MnFe3B2 (Pmmn, #59) / DFT (r2SCAN) / total magnetic moment: 9.51 μB/formula unit
Zr4FeZn3 (P4/mmm, #123) / DFT (r2SCAN) (remark: the magnetic order is undecided) / total magnetic moment: 0.00 μB/formula unit
BeZn8As6 (Cmm2, #35) / DFT (r2SCAN) / total magnetic moment: 0.00 μB/formula unit
Sr2Pd2Si (C2/c, #15) / r2SCAN+rVV10 / total magnetic moment: 0.00 μB/formula unit
AuCuFe2Bi2 (P-4m2, #115) / DFT-PBE (remark: another spin order may be lower) / total magnetic moment: 4.84 μB/formula unit
Co3Cu4Pt (P3m1, #156) / DFT-PBEsol (remark: another spin order may be lower) / total magnetic moment: 4.80 μB/formula unit
TlCdBr3 (Cmcm) / r2SCAN+rVV10 / total magnetic moment: 0.00 μB/formula unit
MnB2 (Pmmn) / rSCAN (remark: other calculations of this phase find no net moment) / total magnetic moment: 0.85 μB/formula unit
NiPt2Zn (P4/mmm) / vdW-DF-C09 / total magnetic moment: 0.39 μB/formula unit
Ni(HCO3)2 (Pbca, #61) / r2SCAN+U (remark: the magnetic order is undecided) / total magnetic moment: 2.00 μB/formula unit
C5H13Cl3N2Mn (P21, #4) / HLE17 (remark: another spin order may be lower) / total magnetic moment: 4.99 μB/formula unit
LiNiSb (P-3m1, #164) / DFT-PBEsol / total magnetic moment: 0.00 μB/formula unit
Rb4NiO4 (C2/m, #12) / r2SCAN+rVV10 (remark: another spin order may be lower) / total magnetic moment: 2.00 μB/formula unit
Cs2Mn2Au15 (R-3m, #166) / DFT (r2SCAN) / total magnetic moment: 0.00 μB/formula unit
Y2ScS3 (P63/mmc, #194) / DFT (r2SCAN) / total magnetic moment: 0.00 μB/formula unit
LiRh (P-6m2, #187) / DFT-PBEsol / total magnetic moment: 0.00 μB/formula unit
Y2MgZrO6 (P21/c, #14) / r2SCANh / total magnetic moment: 0.00 μB/formula unit
Y3NpGe3 (R3c, #161) / DFT (r2SCAN) (remark: the magnetic order is undecided) / total magnetic moment: 4.02 μB/formula unit
Pr2GeBr2 (P-3m1) / r2SCAN+D3(BJ) (remark: another spin order may be lower) / total magnetic moment: 4.44 μB/formula unit
FeCoPd2 (Pmmm, #47) / WC (remark: another spin order may be lower) / total magnetic moment: 5.58 μB/formula unit
CeSi (Pnma, #62) / r2SCAN+rVV10 (remark: the magnetic order is undecided) / total magnetic moment: 0.00 μB/formula unit
Ti2MnFe (Pm-3m) / DFT (r2SCAN) (remark: doubtful; another spin order may be lower) / total magnetic moment: 0.74 μB/formula unit
Ba3Zr3O6N2 (C2/m, #12) / DFT (r2SCAN) / total magnetic moment: 0.00 μB/formula unit
FeC3O3S (P-1, #2) / r2SCAN+rVV10 / total magnetic moment: 0.00 μB/formula unit
Rh4AlGe3 (R3) / DFT (r2SCAN) / total magnetic moment: 0.00 μB/formula unit
Ba2Ca3Si4 (C2/m, #12) / DFT (r2SCAN) / total magnetic moment: 0.57 μB/formula unit
TiPdAs (P-62m) / TPSS (remark: other calculations of this phase find no net moment) / total magnetic moment: 0.56 μB/formula unit
MnCoZn4 (P4/mmm) / DFT-PBEsol (remark: another spin order may be lower) / total magnetic moment: 2.54 μB/formula unit
MnRhIr (P4/mmm, #123) / DFT (r2SCAN) / total magnetic moment: 0.00 μB/formula unit
Hg2PtI6 (P-1) / r2SCAN+rVV10 / total magnetic moment: 0.00 μB/formula unit
AlCo2Ni (P4/mmm, #123) / AM05+SOC (remark: other calculations of this phase find no net moment) / total magnetic moment: 2.77 μB/formula unit
InOF (P42/m, #84) / DFT (r2SCAN) / total magnetic moment: 0.00 μB/formula unit